Calculated properties

According to r²SCAN+rVV10, BaSn2S5 (Pccn) has a volume of the conventional unit cell of 809.9 Å³, a number of formula units Z of 4 and a volume per atom of 25.31 Å³.